Q: What does SevenNet-0 (machine-learned potential) give for cubic barium calcium titanium oxide BaCaTi2O6 in #225?
A: The cell volume V (40 atoms) is 498.7 Å³.

Q: What does r2SCAN+rVV10 give for trigonal Cd5TeSe4 in #156?
A: The unit-cell volume (20 atoms) is 591.6 Å³.

Task: estimate the DFT-PBEsol result for orthorhombic SrPtSiGe2 in #42.
Answer: unit cell volume (20 atoms) 389.5 Å³

Task: estimate the DFT-HSE06 result for BaHfS3 in R-3.
Answer: cell volume V (hexagonal axes, 30 atoms) 801.3 Å³